| Compound | Symmetry | Theory | Result |
|---|---|---|---|
| As4 Cs20 F8 Po1 S15 | Cm, no. 8 | HSEsol | volume of the conventional unit cell 3424 Å³; number of atoms in the cell 96 |
| B2 YbAu | - | DFT (r2SCAN) | unit-cell volume (2 atoms) 45.18 Å³ |